Calculations on CdAl4As4Se (R3m, no. 160) with r²SCAN yield an α_e of 0.351, an electron-polaron binding energy E_b of 13 meV, a conduction-band polaron mass of 0.37 m_0, a hole polaron coupling constant (Froehlich alpha) of 0.452, a binding energy of the hole polaron of 17 meV and a mean polar LO phonon energy of 38 meV.

With r²SCAN+rVV10, we obtain for lead copper oxide (Pb3CuO4) (Cmcm, no. 63) an in-plane m_e* of 0.99 m_0, a density-of-states mass of conduction electrons of 1.9 m_0, an effective conduction band density of states (300 K) of 6.7e+19 cm⁻³, an E(next same-spin CB) − E(lowest CB) of 0.02 eV, a m_h* of 0.97 m_0 and an in-plane hole effective mass of 0.65 m_0.

With r²SCAN, we obtain for lanthanum nickel zinc germanide (La2Ni4ZnGe3) (P4mm, no. 99) (remark: the magnetic order is undecided) a net magnetic moment μ of 0.09 μB per atom.

With r²SCAN, we obtain for Al2SiSe (I-42d) an energy separation ΔE to the next valence band of 0.00 eV.

With r²SCAN, we obtain for Lu8O8H7F (R3m, no. 160) (at 5 GPa) a reciprocal of the direction-averaged inverse hole effective mass of 1.216 m_0.

Calculations on yttrium scandium indium nitride (YSc2InN4) (P4mm, no. 99) with GGA-PBEsol yield a K_0 of 182 GPa.

Calculations on N on O's site in MgPdPt2O6 (Cmmm) (site 8p at 0.21 0.37 0, in equilibrium with the phases into which the crystal would decompose) with r²SCAN with HSE06 band edges yield a defect formation energy of the +1 charge state for E_F at the valence band edge of 2.42 eV, a defect formation energy of the 0 charge state for E_F at the valence band edge of 2.58 eV and a defect formation energy of the -1 charge state for E_F at the valence band edge of 3.77 eV.

Calculations on Ni3PdPt4Pb4 (I4mm) (-3% biaxial strain in the (100) plane) with r²SCAN yield a mean atomic volume of 17.5 Å³/atom.

Calculations on a neutral As vacancy (site 1 of 5) in Ga4Al2As5Sb (P1) (24-atom cell) with r²SCAN yield a mean radial shift ⟨Δr⟩ of the defect's first neighbours (negative if inward) of -0.177 Å and a maximum host-atom displacement of 0.577 Å.

With r²SCAN with HSE06 band edges, we obtain for a-HfO2 with a Pt3La overlayer (remark: a learned potential made the glass; doubtful) a p-type Schottky barrier of 3.789 eV.

Calculations on Ba2SrY2Cu2PtO10 (C2/m, no. 12) with r²SCAN+U yield a shear modulus G of 54 GPa and an elastic modulus of 140 GPa.

With r²SCAN, we obtain for Ag2Rh3O8 (C2/m) an Ag 4d projected DOS at the Fermi level (states/eV per Ag atom) of 0.48, a Rh 4d projected DOS at the Fermi level (states/eV per Rh atom) of 0.95 and an O 2p projected DOS at the Fermi level (states/eV per O atom) of 0.40.

With r²SCAN, we obtain for Rh4Pd2In2C (P4/mmm) a mean Bader effective charge Q_B of Rh of -0.08 e, a mean Bader effective charge Q_B of Pd of -0.35 e, a mean Bader effective charge Q_B of In of 0.83 e and a mean Bader effective charge Q_B of C of -0.67 e.

Calculations on Ba4Mg2RhCu intermetallic (P-6m2, no. 187) with r²SCAN+rVV10 yield a mean Bader effective charge Q_B of Ba of 0.74 e, a mean Bader effective charge Q_B of Mg of 0.84 e, a mean Bader effective charge Q_B of Rh of -2.58 e and a mean Bader effective charge Q_B of Cu of -2.03 e.

Calculations on Sc2Ag2C (R-3m) with r²SCAN yield a Sc 3d projected DOS at the Fermi level (states/eV per Sc atom) of 0.65, an Ag 4d projected DOS at the Fermi level (states/eV per Ag atom) of 0.037 and a C 2p projected DOS at the Fermi level (states/eV per C atom) of 0.033.

Calculations on HfTaTc2 intermetallic (Fm-3m, no. 225) with r²SCAN yield an electronic density of states N(E_F) with SO coupling of 0.76 per eV per atom.

Calculations on AgAuO2 (P21/c) with r²SCAN yield a volumetric mass density of 9.67 g/cm³, a decomposition energy (negative if stable) of -45 meV per atom and an E_coh per atom of 3.22 eV atom⁻¹.

Calculations on TiAg3 intermetallic (P63/mmc, no. 194) ((0001)-plane biaxial strain: +2%) with optB88-vdW yield a net magnetic moment μ of 0.27 μB per atom.

With HSE12, we obtain for barium strontium zinc silicide (BaSrZn2Si2) (P-3m1, no. 164) (remark: without LO-TO splitting) a maximum zone-center phonon frequency (no LO-TO splitting) of 278 cm-1.

With r²SCAN, we obtain for V2Co3Ga2 intermetallic (R-3m, no. 166) a magnetic moment at the V site of 0.37 Bohr magnetons.

With r²SCAN, we obtain for Ba2NdRuO6 (C2/m) an average Bader volume per Ba atom of 23.3 Å^3, an average Bader volume per Nd atom of 15.6 Å^3, an average Bader volume per Ru atom of 9.7 Å^3 and an average Bader volume per O atom of 13.7 Å^3.

With r²SCAN+D3(BJ)-ATM, we obtain for scandium aluminum oxide (Sc3AlO) (Cmmm, no. 65) a mean atomic volume of 16.8 Å³/atom.

With r²SCAN, we obtain for Ir3Al intermetallic (I4/mcm, no. 140) (at 5 GPa) a density of states within about 0.2 eV of the Fermi energy of 0.669 states/eV per atom.

With r²SCAN+rVV10, we obtain for rubidium tin chloride (Rb6SnCl8) (R-3, no. 148) an energy above hull (E_hull) of 35 meV per atom, an E_coh per atom of 3.32 eV atom⁻¹, a volumetric mass density of 3.07 g/cm³ and a formation energy with SOC of -2.056 eV atom⁻¹.